Simulation summary

crystal	symmetry	theory	result
monoclinic ordered TlI$_{0.4}$Cl$_{0.6}$	C2/m	r2SCAN+rVV10	band centre from the valence band top (filled shells, Cl 3p) -2.45 eV
Ba3YAs3	P21/c	r2SCAN+rVV10	band centre from the valence band top (filled shells, As 4p) -0.77 eV
trigonal CrTl$_{2}$LiCl$_{6}$	P-3m1	r2SCAN+U+rVV10	band centre from the valence band top (filled shells, Cl 3p) -1.76 eV
CaLaAgTe3	P21/m	r2SCAN+rVV10	band centre from the valence band top (filled shells, Te 5s) -10.55 eV; electrons per atom (filled shells, Te 5p) 4.8; band centre from the valence band top (filled shells, Te 5p) -2.03 eV
Rb2TiSeS2	Cmcm	r2SCAN+rVV10	band centre from the valence band top (filled shells, S 3p) -2.11 eV
monoclinic SnSr$_{2}$Te$_{2}$S$_{2}$	P2$_{1}$/m	r2SCAN+rVV10	band centre from the valence band top (filled shells, Te 5p) -1.98 eV; electrons per atom (filled shells, S 3p) 5.0; band centre from the valence band top (filled shells, S 3p) -2.93 eV
LiCuIn2Se4	I-4	r2SCAN+rVV10	band centre from the valence band top (filled shells, Se 4p) -2.95 eV
orthorhombic potassium tetrachlorostannate(II)	Cmmm	r2SCAN+rVV10	band centre from the valence band top (filled shells, Cl 3p) -2.41 eV
orthorhombic PaLiRbS$_{3}$	Cmcm	r2SCAN+rVV10	band centre from the valence band top (filled shells, S 3p) -3.44 eV
RbNpH2Br8	P-1	r2SCAN+rVV10	band centre from the valence band top (filled shells, H 1s) -5.14 eV; electrons per atom (filled shells, Br 4p) 5.2; band centre from the valence band top (filled shells, Br 4p) -1.66 eV
K2PbS2	P21/c	r2SCAN+rVV10	band centre from the valence band top (filled shells, S 3p) -1.42 eV
monoclinic Ga$_{2}$Se$_{2}$S	Cc	DFT-r2SCAN	band centre from the valence band top (filled shells, S 3p) -3.57 eV